Computed values

crystal; space group; method; remark; result
Ti2MoSi; Ama2; r²SCAN; -; "cell volume (Z = 4) 239.8 Å³; volume per atom 14.99 Å³"
ThZrCl8; I-4; r²SCAN+rVV10; -; "cell volume 486.8 Å³; number of formula units Z 2; volume per atom 24.34 Å³"
Ti6AlInN2; P4/mmm; PBE; -; "cell volume 144.5 Å³; number of formula units Z 1"
NdHfSbO6; P312; HSE06; -; cell volume (9 atoms) 126.1 Å³
AlB2N3; #193; rVV10; -; cell volume (Z = 2) 135.2 Å³
AuScSe2; #166; r²SCAN; -; "cell volume (hexagonal axes, Z = 3) 313.4 Å³; volume per atom 26.12 Å³"
FeIr5; #65; r²SCAN+rVV10; -; cell volume (12 atoms) 165.5 Å³
Be3ZnSe4; P-43m; r²SCAN+D4; -; cell volume (8 atoms) 147.0 Å³
Cd3Y3AgCuZn; #174; PET-OMat-S (machine-learned potential); -; "cell volume 200.2 Å³; number of atoms in the cell 9; volume per atom 22.24 Å³"
Eu2SmRu6Sn5; #71; PBE+U; -; cell volume (Z = 2) 595.0 Å³
LaCo6Si4; P-6m2; r²SCAN; -; cell volume (Z = 1) 138.9 Å³
LiNbO3; #12; LDA; -; cell volume (20 atoms) 227.6 Å³
Ca2NbO4; #139; SevenNet-0 (machine-learned potential); -; cell volume (14 atoms) 195.5 Å³
Co4PtCu; #174; EAM (force field); -; cell volume (Z = 1) 69.07 Å³
Mg3SSeTe; #8; LDA; -; "cell volume (Z = 2) 321.5 Å³; volume per atom 26.79 Å³"
RePdP2; P21/m; r²SCAN+rVV10; -; "cell volume 121.8 Å³; number of atoms in the cell 8; volume per atom 15.22 Å³"
CaLaAl2Si2; #164; PBEsol; -; "cell volume 131.5 Å³; number of atoms in the cell 6; volume per atom 21.92 Å³"
Cl; #64; rev-vdW-DF2; -; "cell volume (8 atoms) 204.5 Å³; volume per atom 25.56 Å³"
ordered Cu2MgSi0.5Ge0.5Se4; #38; r²SCAN; -; cell volume (32 atoms) 712.2 Å³
Cu5Fe; #65; r²SCAN; doubtful: two programs disagree under PBEsol; cell volume (Z = 2) 140.0 Å³
Co2CrGe Heusler alloy; -; r²SCAN+rVV10; -; "cell volume (16 atoms) 182.4 Å³; volume per atom 11.40 Å³"
alunite (KAl3(SO4)2(OH)6); -; revTPSS; -; "cell volume (hexagonal axes) 749.6 Å³; number of atoms in the cell 78"
RuFeP2; #26; r²SCAN; -; cell volume (8 atoms) 98.54 Å³
MnBi2Te4; R-3m; PBE+D3(BJ); not the ground state; "cell volume (hexagonal axes) 641.2 Å³; number of formula units Z 3"
Ba3Ta4TcO15; #127; HSE06; -; cell volume (46 atoms) 628.8 Å³
NiPdAg4; #47; PBEsol; -; "cell volume 91.16 Å³; number of atoms in the cell 6"
CoPd; #166; PBE; -; "cell volume (hexagonal axes) 159.8 Å³; number of formula units Z 6"
CO2 phase III; -; rev-vdW-DF2; -; "cell volume (12 atoms) 170.2 Å³; volume per atom 14.19 Å³"
Li2MgHfNb2W3O18; #1; r²SCAN; -; "cell volume 320.2 Å³; number of formula units Z 1"
K2TlCl3; #71; LDA; -; "cell volume (Z = 2) 346.2 Å³; volume per atom 28.85 Å³"
Mn7Al6B28; #175; r²SCAN; -; cell volume (41 atoms) 348.9 Å³
HfTiAg; P4/nmm; PBEsol; -; cell volume (6 atoms) 109.4 Å³